First-principles data

At the PBE0 level, wurtzite LiF (P6₃mc) shows a unit-cell volume (Z = 2) of 39.96 Å³.
At the r²SCAN level, trigonal AgLi₂LaP₂ (P3̄m1) shows a unit-cell volume of 109.4 Å³ and a number of atoms in the cell of 6.
According to HSE, tetragonal La₂AuCu (P4/mmm) has a unit-cell volume (4 atoms) of 104.4 Å³.
At the rev-vdW-DF2 level, hexagonal YAgSi (P6̄2m) shows a unit-cell volume (9 atoms) of 180.2 Å³.
At the SevenNet-l3i5 (machine-learned potential) level, monoclinic SnSe₂O₆ (P2₁/c) shows a unit-cell volume (Z = 2) of 287.8 Å³ and a volume per atom of 15.99 Å³.
According to r²SCAN, cubic Cu₁₃TiSb₃S₁₆ (P4̄3n) has a unit-cell volume of 1240 Å³ and a number of formula units Z of 2.
According to r2SCAN+rVV10, rhombohedral Ca₂NCl (R3̄m) has a unit-cell volume (hexagonal axes) of 224.2 Å³, a number of atoms in the cell of 12 and a volume per atom of 18.68 Å³.
At the vdW-DF3-opt2 level, monoclinic TlIr₂O₄ (P2/m) shows a unit-cell volume (7 atoms) of 108.4 Å³ and a volume per atom of 15.49 Å³.
At the r²SCAN level, Hf3ZrC4 (Pm-3m) shows a unit-cell volume of 101.1 Å³ and a number of atoms in the cell of 8.
According to r2SCAN+rVV10, monoclinic AgTeCl₅ (Cc) has a unit-cell volume (Z = 4) of 791.0 Å³ and a volume per atom of 28.25 Å³.
According to r²SCAN, tetragonal WMoGe₂Si₂ (P4mm) has a unit-cell volume of 85.23 Å³, a number of atoms in the cell of 6 and a volume per atom of 14.20 Å³.
According to r2SCAN+rVV10, trigonal NbReS₂Se₂ (P3m1) has a unit-cell volume (Z = 1) of 119.8 Å³.
At the PET-OMat-S (machine-learned potential) level, tetragonal NdCoAsO (P4/nmm) shows a unit-cell volume of 132.3 Å³ and a number of formula units Z of 2.
According to GGA-PBEsol, SiTe2 (I-42d) has a unit-cell volume (Z = 4) of 385.9 Å³.
At the r2SCAN+rVV10 level, trigonal KBaGaC₆ (P3̄m1) shows a unit-cell volume (Z = 2) of 312.7 Å³.
At the MACE-MPA-0 (machine-learned potential) level, rhombohedral LuBiO₃ (R3c) shows a unit-cell volume (hexagonal axes, 30 atoms) of 461.3 Å³.
According to r²SCAN, monoclinic CuAgZn (C2/m) has a unit-cell volume (Z = 4) of 170.3 Å³.
At the r²SCAN level, SrCa5HfO8 (Immm) shows a unit-cell volume of 449.9 Å³ and a number of formula units Z of 2.
According to SevenNet-l3i5 (machine-learned potential), cubic Sr₂ScReO₆ (Fm3̄m) has a unit-cell volume of 531.5 Å³ and a number of atoms in the cell of 40.
According to r²SCAN, tetragonal Mn₇Ni₉ (I4/mmm) has a unit-cell volume of 373.1 Å³, a number of formula units Z of 2 and a volume per atom of 11.66 Å³.
According to r²SCAN, rhombohedral K₄Ta₃NbO₁₂ (R3̄m) has a unit-cell volume (hexagonal axes) of 888.6 Å³ and a number of formula units Z of 3.
At the r²SCAN level, monoclinic La₂ZnRhO₆ (P2₁/c) shows a unit-cell volume of 249.2 Å³ and a number of formula units Z of 2.
According to HSE, RbAuSe2O8 (P-1) has a unit-cell volume of 208.5 Å³ and a number of atoms in the cell of 12.
According to r²SCAN, orthorhombic MgSe (Cmmm) has a unit-cell volume (Z = 10) of 437.2 Å³.
According to PBE+D3(BJ), rhombohedral Ta₂Mo₂O₁₁ (R3̄m) has a unit-cell volume (hexagonal axes) of 706.6 Å³, a number of atoms in the cell of 45 and a volume per atom of 15.70 Å³.
According to GGA-PBEsol, orthorhombic NbMo₂ (Fmmm) has a unit-cell volume (12 atoms) of 192.4 Å³.
At the GGA-PBEsol level, cubic La₂InGa (Fm3̄m) shows a unit-cell volume of 442.8 Å³, a number of formula units Z of 4 and a volume per atom of 27.68 Å³.
At the optB86b-vdW level, orthorhombic InOBr (Pmmn) shows a unit-cell volume (6 atoms) of 129.9 Å³.
According to HSE, HgSe (P3221) has a unit-cell volume of 176.0 Å³ and a number of formula units Z of 3.
At the PET-OMat-S (machine-learned potential) level, orthorhombic Ti₂NbVSi₄ (Pmm2) shows a unit-cell volume of 118.5 Å³ and a number of formula units Z of 1.
At the r2SCAN+rVV10 level, triclinic Bi₂PN (P1) shows a unit-cell volume of 1988 Å³ and a number of atoms in the cell of 80.
According to MACE-MPA-0 (machine-learned potential), rock-salt GaN has a unit-cell volume (Z = 4) of 77.55 Å³.